First-principles data

formula	symmetry	case	method	energy of formation [eV]
In2Ga6N7As	P3m1	neutral N vacancy (site 4 of 7), 48-atom cell, from the pure elements	PET-OMat-S+D3(BJ) (machine-learned potential)	2.7